Simulation summary

Li2NpGeSe4 [P2/m] by r2SCAN meta-GGA => unit cell volume (8 atoms) 182.6 Å³, volume per atom 22.82 Å³
Co₄Mn₃Si [I4/mmm] by r2SCAN meta-GGA => unit cell volume 178.9 Å³, number of formula units Z 2
Rb₂SCl₄IBr [I4mm] by PET-MAD-S 1.6 (machine-learned potential) => unit cell volume (Z = 2) 551.4 Å³
ZrPb₃O₅ [I4mm] by r²SCAN+rVV10 => unit cell volume 316.3 Å³, number of atoms in the cell 18
CsCl-type InSb by GGA-PBEsol => unit cell volume 51.97 Å³, number of atoms in the cell 2
Zr2Ta3Cr [R-3m] by r2SCAN meta-GGA => unit cell volume (hexagonal axes) 340.4 Å³, number of formula units Z 3
MoCrO₄ [Pnc2] by r2SCAN meta-GGA => unit cell volume 125.3 Å³, number of formula units Z 2, volume per atom 10.44 Å³
InMn₄BaO₇ [F-43m] by GGA-PBEsol => unit cell volume 694.6 Å³, number of atoms in the cell 52, volume per atom 13.36 Å³
PbGeO₄ [I4₁md] by MACE-MPA-0 (machine-learned potential) => unit cell volume 294.3 Å³, number of formula units Z 4
K₂NbO₂F₅ [Cmcm] by r²SCAN+rVV10 => unit cell volume 613.2 Å³, number of atoms in the cell 40, volume per atom 15.33 Å³
BiSc [P6₃/mmc] by r2SCAN meta-GGA => unit cell volume 219.6 Å³, number of atoms in the cell 8, volume per atom 27.45 Å³
RhNb₃ [Fm-3m] by rSCAN => unit cell volume (16 atoms) 266.8 Å³